Computed values

Pd7GeSb2 (I4/mmm) by DFT-r2SCAN -> average Bader charge of Pd -0.23 e, average Bader charge of Ge 0.45 e, average Bader charge of Sb 0.57 e